DFT results

1. BaF5Ti (C2/c, No. 15): r2SCAN+U mean field temperature 6.3 K, Curie Weiss temperature -6.0 K
2. KNbS2 (P63/mmc): HSE06 + spin-orbit coupling undoped Seebeck coefficient (a, 900 K) -60 μV/K
3. Fe4MnTi (F-43m, No. 216): DFT (r2SCAN) largest atomic moment 3.64 μB, magnetisation 1.71 T, size of the spin polarisation at Fermi level 69 %, lead of parallel spins over the best other order 137 meV per magnetic atom
4. YBiCr2O6 (R3): r2SCAN+U effective density of valence states at 300 K 4.7e+20 per cm³, distance to the next valence band of its spin 0.12 eV, distance to the valence top of the other spin 0.03 eV
5. Ba3Pb2Ra2Te4 (R-3m, No. 166): HSE06 with spin-orbit coupling excess of the least direct gap over the band gap by HSE06 with spin-orbit coupling 0.10 eV, narrowing of HSE06's band gap by spin-orbit coupling -0.37 eV, band gap by HSE06 without spin-orbit coupling 0.00 eV
6. Cs2BaPa2O7 (I4/mmm): r2SCAN shifted to the HSE06 gap onset of direct absorption at 1 per μm 5.37 eV, calculated onset above band gap 0.48 eV, onset of direct absorption at 10 per μm 5.93 eV, direct absorption at 589 nm 0.00 per μm, efficiency of an ideal solar cell 0.5 μm thick by direct absorption 0.0 %
7. BaTe3 (barium tritelluride) (P-421m, No. 113): hybrid DFT (HSE06) calculated least direct gap 1.59 eV, calculated band gap with spin-orbit coupling 1.40 eV
8. B2Co5Zr3 (P4/mbm, No. 127): DFT (r2SCAN) magnetisation 0.25 T, spin polarisation at Fermi level 60 %
9. Sr2CaZr3O9 (P4/mmm), (110) surface, atoms: as cut, against: GaAs: band alignment (HSE06, as a correction to r2SCAN+rVV10) barrier for electrons from GaAs by HSE06 -0.54 eV, barrier for holes from GaAs by HSE06 3.97 eV, limiting barrier from GaAs by HSE06 -0.54 eV
10. In3Ni2Sr3 (C2/m, No. 12): DFT (r2SCAN) unscreened plasma energy of free electrons 3.87 eV, least unscreened plasma energy over polarisations 2.89 eV, lowest plasmon 10.59 eV, plasmonic quality −ε1/ε2 at 633 nm 0.37, sunlight absorbed by an opaque piece 38 %, daylight through a 10 nm film 37 %
11. Ca3AgHf3F20 (P63/m): DFT (r2SCAN) calculated band gap 0.94 eV
12. CrSeTe (P21/m, No. 11): r2SCAN+rVV10 site moments (Cr) 2.75 μB, site moments (Te) -0.18 μB, site moments (Se) -0.18 μB
13. CoW2 (P42/mnm, No. 136), Cu at infinite dilution: DFT (r2SCAN) heat of solution of Cu 0.33 eV, heat of solution of Cu at saturation 0.33 eV, change of volume by one atom of Cu 0.8 Å³, excess of the heat at saturation over that from the element 0.00 eV
14. Ga2Po4Zn (Aem2, No. 39): DFT-PBEsol energy of formation -0.13 eV/atom
15. AlBaGaSe4 (Ama2, No. 40), under uniaxial strain of -1.5% in the [001] direction: DFT (r2SCAN) lowest optical phonon at the zone centre (negative if imaginary) 33.02 cm⁻¹, mean electronic relative permittivity 5.018, long-wavelength refractive index (mean over directions) 2.240
16. Pt4GaSn (P4/mmm), neutral Pt-on-Sn antisite, 24-atom cell, from the pure elements: hybrid DFT (HSE06) (remark: doubtful: it includes the strain energy of another functional's geometry) defect formation energy 2.81 eV